Calculated properties

Formula & Space group & Case & Functional & Remark & Result \\
\hline
intermetallic Ca$_4$RhAl$_3$ & Pmm2, #25 & on the lattice of Ca4RhGa3 & AM05 & - & average DOS within approximately ±0.2 eV of the Fermi level 0.623 states/eV per atom \\
ScHf$_3$N$_4$ (scandium hafnium nitride) & Cmmm, #65 & on the lattice of ScTi3N4 & HSE06 & - & average DOS within approximately ±0.2 eV of the Fermi level 0.171 states/eV per atom \\
Co4Ag3 & I4/mmm & on the lattice of Ir4Ag3 & r2SCAN & - & average DOS within approximately ±0.2 eV of the Fermi level 0.588 states/eV per atom; near-E$_F$ spin polarization -56.06 %; largest single-site spin moment (m$_{max}$) 2.012 μB \\
HgSnBi2 & R-3m & (11-20) surface, 6.6 Å film & optB86b-vdW & doubtful & average DOS within approximately ±0.2 eV of the Fermi level 0.496 states/eV per atom \\
intermetallic MoAg & R$\bar{3}$m, #166 & - & TPSS & - & average DOS within approximately ±0.2 eV of the Fermi level 0.746 states/eV per atom; mean Fermi speed 6.011 10⁵ m/s \\
InScO$_2$ (indium scandium oxide) & R$\bar{3}$m, #166 & - & LDA & - & average DOS within approximately ±0.2 eV of the Fermi level 0.257 states/eV per atom; mean Fermi speed 4.160 10⁵ m/s \\
C40 tantalum disilicide & - & +2% uniaxial strain along [11-20], other dimensions held & mTASK & - & average DOS within approximately ±0.2 eV of the Fermi level 0.298 states/eV per atom \\
intermetallic Sc$_4$CoAg$_3$ & P4/mmm, #123 & +2.4% uniaxial strain along [001] & EV93 & - & average DOS within approximately ±0.2 eV of the Fermi level 0.827 states/eV per atom; near-E$_F$ spin polarization 1.89 %; largest single-site spin moment (m$_{max}$) 0.949 μB \\
intermetallic Mg$_3$Pd & P6$_3$/mmc, #194 & (11$\bar{2}$0) surface plane, 6.9 Å film & PBEsol & - & average DOS within approximately ±0.2 eV of the Fermi level 0.477 states/eV per atom \\
intermetallic Hf$_3$FeNi$_2$ & P4/mmm, #123 & - & r2SCAN & - & average DOS within approximately ±0.2 eV of the Fermi level 0.727 states/eV per atom \\
Ti2Cd & P63/mmc & - & HISS & doubtful: the run may have ended in a false, metastable or unconverged electronic or spin state & average DOS within approximately ±0.2 eV of the Fermi level 0.294 states/eV per atom; near-E$_F$ spin polarization 11.98 %; largest single-site spin moment (m$_{max}$) 1.792 μB \\
titanium monotelluride & Pnma, #62 & - & LDA & - & average DOS within approximately ±0.2 eV of the Fermi level 0.754 states/eV per atom \\